{"formula": "rock-salt strontium sulphide", "sg": "Fm-3m, No. 225", "xc": "GGA-PBEsol", "unit cell volume (Z = 4) [Å³]": 213.8}